DFT results

DFT (PBE) predicts that K2NiP2 in Cmcm has a ρ of 2.63 g/cm³ and a cohesive energy of 3.18 eV atom⁻¹.